DFT results

r²SCAN+SOC run on BiCuSCl2 in Cmcm, hole transport (remark: The undoped crystal's own electrons and holes change the coefficient by 10 μV/K or more up to 10¹⁹ per cm³ at 600 K and up to 10²⁰ at 900 K, and the second set's often at heavier doping and lower temperature too. Those values, of which some even have their sign reversed, hang on the gap, and on giving electrons and holes the same relaxation time. r2SCAN usually makes a gap too narrow. HSE06 gives these bands a gap of 1.26 eV) finished: Seebeck coefficient at 600 K (doping 1e+18 per cm³) = -135 μV/K, Seebeck coefficient at 600 K (doping 1e+19 per cm³) = 299 μV/K, Seebeck coefficient at 600 K (doping 1e+20 per cm³) = 355 μV/K, Seebeck coefficient at 600 K (doping 1e+21 per cm³) = 167 μV/K
HSE06+SOC run on BaSb2B2O7 in R32, hole transport finished: Seebeck coefficient at 600 K (doping 1e+18 per cm³) = 614 μV/K, Seebeck coefficient at 600 K (doping 1e+19 per cm³) = 416 μV/K, Seebeck coefficient at 600 K (doping 1e+20 per cm³) = 225 μV/K, Seebeck coefficient at 600 K (doping 1e+21 per cm³) = 72 μV/K
r²SCAN+SOC run on In2MoO6 in P4_2/mnm, hole transport (remark: The undoped crystal's own electrons and holes change the coefficient by 10 μV/K or more up to 10¹⁸ per cm³ at 900 K, and the second set's often at heavier doping and lower temperature too. Those values hang on the gap, and on giving electrons and holes the same relaxation time. r2SCAN usually makes a gap too narrow. HSE06 gives these bands a gap of 2.32 eV) finished: Seebeck coefficient at 600 K (doping 1e+18 per cm³) = 682 μV/K, Seebeck coefficient at 600 K (doping 1e+19 per cm³) = 484 μV/K, Seebeck coefficient at 600 K (doping 1e+20 per cm³) = 290 μV/K, Seebeck coefficient at 600 K (doping 1e+21 per cm³) = 128 μV/K
HSE06 hybrid DFT run on HoAgTe2 in P-42_1m, n-type carriers finished: Seebeck coefficient at 600 K (doping 1e+18 per cm³) = -600 μV/K, Seebeck coefficient at 600 K (doping 1e+19 per cm³) = -403 μV/K, Seebeck coefficient at 600 K (doping 1e+20 per cm³) = -218 μV/K, Seebeck coefficient at 600 K (doping 1e+21 per cm³) = -90 μV/K
HSE06+SOC run on MgCdS2 in Cm, n-type carriers finished: Seebeck coefficient at 600 K (doping 1e+18 per cm³) = -400 μV/K, Seebeck coefficient at 600 K (doping 1e+19 per cm³) = -210 μV/K, Seebeck coefficient at 600 K (doping 1e+20 per cm³) = -69 μV/K
r²SCAN+SOC run on SrAg2SiSe4 in I222, n-type carriers (remark: The undoped crystal's own electrons and holes change the coefficient by 10 μV/K or more up to 10¹⁸ per cm³ at 900 K, and the second set's often at heavier doping and lower temperature too. Those values hang on the gap, and on giving electrons and holes the same relaxation time. r2SCAN usually makes a gap too narrow. HSE06 gives these bands a gap of 0.97 eV) finished: Seebeck coefficient at 600 K (doping 1e+18 per cm³) = -399 μV/K, Seebeck coefficient at 600 K (doping 1e+19 per cm³) = -214 μV/K, Seebeck coefficient at 600 K (doping 1e+20 per cm³) = -82 μV/K
HSE06+SOC run on LaOS in Cmce, holes finished: Seebeck coefficient at 600 K (doping 1e+18 per cm³) = 614 μV/K, Seebeck coefficient at 600 K (doping 1e+19 per cm³) = 415 μV/K, Seebeck coefficient at 600 K (doping 1e+20 per cm³) = 218 μV/K, Seebeck coefficient at 600 K (doping 1e+21 per cm³) = 48 μV/K
r²SCAN+SOC run on Li2La2Si3 in Cmcm, n-type carriers (remark: The undoped crystal's own electrons and holes change the coefficient by 10 μV/K or more up to 10²⁰ per cm³ at 300 K, up to 10²¹ at 600 K and up to 10²¹ at 900 K, and the second set's often at heavier doping and lower temperature too. Those values hang on the overlap, and on giving electrons and holes the same relaxation time. r2SCAN can close a real gap. HSE06 gives these bands no gap) finished: Seebeck coefficient at 600 K (doping 1e+18 per cm³) = -13 μV/K, Seebeck coefficient at 600 K (doping 1e+19 per cm³) = -14 μV/K, Seebeck coefficient at 600 K (doping 1e+20 per cm³) = -20 μV/K, Seebeck coefficient at 600 K (doping 1e+21 per cm³) = -40 μV/K
r²SCAN+SOC run on hexagonal zinc telluride in P6_3mc, hole transport finished: Seebeck coefficient at 600 K (doping 1e+18 per cm³) = 535 μV/K, Seebeck coefficient at 600 K (doping 1e+19 per cm³) = 342 μV/K, Seebeck coefficient at 600 K (doping 1e+20 per cm³) = 172 μV/K, Seebeck coefficient at 600 K (doping 1e+21 per cm³) = 53 μV/K
HSE06+SOC run on Sr4SnSe5 in I4, hole transport finished: Seebeck coefficient at 600 K (doping 1e+18 per cm³) = 654 μV/K, Seebeck coefficient at 600 K (doping 1e+19 per cm³) = 455 μV/K, Seebeck coefficient at 600 K (doping 1e+20 per cm³) = 255 μV/K, Seebeck coefficient at 600 K (doping 1e+21 per cm³) = 44 μV/K
HSE06+SOC run on lithium azide (LiN3) in C2/m, n-type carriers finished: Seebeck coefficient at 600 K (doping 1e+18 per cm³) = -708 μV/K, Seebeck coefficient at 600 K (doping 1e+19 per cm³) = -511 μV/K, Seebeck coefficient at 600 K (doping 1e+20 per cm³) = -318 μV/K, Seebeck coefficient at 600 K (doping 1e+21 per cm³) = -161 μV/K
r²SCAN+SOC run on Cs2SiSe4 in C2/m, electrons finished: Seebeck coefficient at 600 K (doping 1e+18 per cm³) = -672 μV/K, Seebeck coefficient at 600 K (doping 1e+19 per cm³) = -473 μV/K, Seebeck coefficient at 600 K (doping 1e+20 per cm³) = -276 μV/K, Seebeck coefficient at 600 K (doping 1e+21 per cm³) = -80 μV/K
r²SCAN+SOC run on Ba3In2P4 in C2/c, hole transport finished: Seebeck coefficient at 600 K (doping 1e+18 per cm³) = 554 μV/K, Seebeck coefficient at 600 K (doping 1e+19 per cm³) = 358 μV/K, Seebeck coefficient at 600 K (doping 1e+20 per cm³) = 181 μV/K, Seebeck coefficient at 600 K (doping 1e+21 per cm³) = 76 μV/K
HSE06+SOC run on SnGeO3 in R-3, hole transport finished: Seebeck coefficient at 600 K (doping 1e+18 per cm³) = 496 μV/K, Seebeck coefficient at 600 K (doping 1e+19 per cm³) = 301 μV/K, Seebeck coefficient at 600 K (doping 1e+20 per cm³) = 127 μV/K
HSE06+SOC run on PtS2 in R-3m, holes finished: Seebeck coefficient at 600 K (doping 1e+18 per cm³) = 714 μV/K, Seebeck coefficient at 600 K (doping 1e+19 per cm³) = 516 μV/K, Seebeck coefficient at 600 K (doping 1e+20 per cm³) = 317 μV/K, Seebeck coefficient at 600 K (doping 1e+21 per cm³) = 118 μV/K
r²SCAN+SOC run on YCuSnSe2S in Cmcm, hole transport finished: Seebeck coefficient at 600 K (doping 1e+18 per cm³) = 674 μV/K, Seebeck coefficient at 600 K (doping 1e+19 per cm³) = 477 μV/K, Seebeck coefficient at 600 K (doping 1e+20 per cm³) = 292 μV/K, Seebeck coefficient at 600 K (doping 1e+21 per cm³) = 138 μV/K
r²SCAN+SOC run on Sc(NH3)Br3 in P-1, hole transport finished: Seebeck coefficient at 600 K (doping 1e+18 per cm³) = 670 μV/K, Seebeck coefficient at 600 K (doping 1e+19 per cm³) = 472 μV/K, Seebeck coefficient at 600 K (doping 1e+20 per cm³) = 277 μV/K, Seebeck coefficient at 600 K (doping 1e+21 per cm³) = 104 μV/K
HSE06+SOC run on Ba4SrAu2O8 in I4/mmm, hole transport finished: Seebeck coefficient at 600 K (doping 1e+18 per cm³) = 735 μV/K, Seebeck coefficient at 600 K (doping 1e+19 per cm³) = 537 μV/K, Seebeck coefficient at 600 K (doping 1e+20 per cm³) = 341 μV/K, Seebeck coefficient at 600 K (doping 1e+21 per cm³) = 162 μV/K
HSE06+SOC run on BaCaMgAs2 in Cmc2_1, n-type carriers finished: Seebeck coefficient at 600 K (doping 1e+18 per cm³) = -482 μV/K, Seebeck coefficient at 600 K (doping 1e+19 per cm³) = -287 μV/K, Seebeck coefficient at 600 K (doping 1e+20 per cm³) = -123 μV/K, Seebeck coefficient at 600 K (doping 1e+21 per cm³) = -57 μV/K
r²SCAN+SOC run on chalcopyrite copper aluminum telluride, n-type carriers finished: Seebeck coefficient at 600 K (doping 1e+18 per cm³) = -670 μV/K, Seebeck coefficient at 600 K (doping 1e+19 per cm³) = -472 μV/K, Seebeck coefficient at 600 K (doping 1e+20 per cm³) = -282 μV/K, Seebeck coefficient at 600 K (doping 1e+21 per cm³) = -120 μV/K
HSE06+SOC run on Li3Ba2TaN4 in C2/c, n-type carriers finished: Seebeck coefficient at 600 K (doping 1e+18 per cm³) = -711 μV/K, Seebeck coefficient at 600 K (doping 1e+19 per cm³) = -512 μV/K, Seebeck coefficient at 600 K (doping 1e+20 per cm³) = -316 μV/K
HSE06+SOC run on gamma-lithium orthothiophosphate, n-type carriers finished: Seebeck coefficient at 600 K (doping 1e+18 per cm³) = -683 μV/K, Seebeck coefficient at 600 K (doping 1e+19 per cm³) = -485 μV/K, Seebeck coefficient at 600 K (doping 1e+20 per cm³) = -290 μV/K, Seebeck coefficient at 600 K (doping 1e+21 per cm³) = -108 μV/K
r²SCAN+SOC run on magnesium telluride (MgTe) in R3m, hole transport finished: Seebeck coefficient at 600 K (doping 1e+18 per cm³) = 644 μV/K, Seebeck coefficient at 600 K (doping 1e+19 per cm³) = 446 μV/K, Seebeck coefficient at 600 K (doping 1e+20 per cm³) = 252 μV/K, Seebeck coefficient at 600 K (doping 1e+21 per cm³) = 88 μV/K
HSE06+SOC run on Rb2Al2Sb2O7 in P-3m1, n-type carriers finished: Seebeck coefficient at 600 K (doping 1e+18 per cm³) = -611 μV/K, Seebeck coefficient at 600 K (doping 1e+19 per cm³) = -414 μV/K, Seebeck coefficient at 600 K (doping 1e+20 per cm³) = -224 μV/K, Seebeck coefficient at 600 K (doping 1e+21 per cm³) = -76 μV/K